With DFT (r2SCAN), we obtain for CsFePaN₃ [P2₁/m] a protactinium 5f occupation number per atom of 1.6, an occupied Pa 5f band center relative to the valence band maximum of -1.88 eV, a nitrogen 2p occupation number per atom of 4.0 and an occupied N 2p band center relative to the valence band maximum of -3.00 eV. With DFT (r2SCAN), we obtain for BaIn₂(P₂O₇)₂ [C2/c] a phosphorus 3p occupation number per atom of 1.1, an occupied P 3p band center relative to the valence band maximum of -5.03 eV, an oxygen 2p occupation number per atom of 5.0 and an occupied O 2p band center relative to the valence band maximum of -2.61 eV.